Calculated properties

r2SCAN gives Bi2NbTi5 (I4/mmm) a minimum titanium–niobium bond distance d_min of 2.88 Å, a dNN(Ti–Ti) of 2.88 Å and a minimum titanium–bismuth bond distance d_min of 2.96 Å. r2SCAN+rVV10 predicts that AcTeF (P-6m2) has a minimum actinium–fluorine bond distance d_min of 2.56 Å and a minimum actinium–tellurium bond distance d_min of 3.46 Å. r2SCAN predicts that AsCaRh (I4/mmm) has a minimum rhodium–arsenic bond distance d_min of 2.58 Å and a minimum calcium–rhodium bond distance d_min of 2.98 Å. r2SCAN gives Cs2CaTa6Cl18 (R-3) a principal EFG component Vzz at the Cs site of 1.55 ×10²¹ V/m², an EFG asymmetry parameter η at the Cs site of 0.00, a Cs NQCC (absolute value) of 0.129 MHz, a highest nuclear quadrupole resonance frequency of cesium of 0.028 MHz, a principal EFG component Vzz at the Ca site of -0.36 ×10²¹ V/m² and an EFG asymmetry parameter η at the Ca site of 0.00.